First-principles data

We ran r2SCAN on CsRbCoH$_{5}$ in Ama2 and found that its net moment per formula unit is 0.00 μB. When NaCrVF$_{6}$ in Pc is calculated with r2SCAN, the net moment is 0.00 μB/formula unit. We ran PBE on MoSBr in F$\bar{4}$3m and found that its total magnetic moment is 0.00 μB per formula unit. We ran r2SCAN+rVV10 on Na2Cu2Si4O11·2H2O in P-1 and found that its magnetic moment is 0.00 μB per formula unit. We ran r2SCAN+rVV10 on Ge$_{2}$SiAs in R$\bar{3}$m and found that its net moment is 0.00 μB/formula unit. When CaPd$_{3}$Si$_{2}$ in Imma is calculated with r2SCAN, the net magnetic moment is 0.00 μB/formula unit. We ran r2SCAN+D4 on SbN in Pnma and found that its net magnetic moment per f.u. is 0.00 μB. When HfV2Se6 in C2/m is calculated with optPBE-vdW, the magnetic moment is 2.20 μB/formula unit. When VW5Ir2Pt4 in I-4m2 is calculated with r2SCAN, the magnetic moment is 0.00 μB/formula unit. We ran r2SCAN+rVV10 on Rh$_{2}$WO$_{6}$ in P4$_{2}$/mnm and found that its net magnetisation is 0.00 μB per formula unit. We ran HSE06 on K$_{7}$NaSn$_{8}$O$_{12}$ in R3 and found that its net magnetic moment is 0.00 μB per formula unit. We ran r2SCAN+rVV10 on Ga$_{2}$SiTe$_{5}$ in P2$_{1}$ and found that its total magnetic moment is 0.00 μB/formula unit.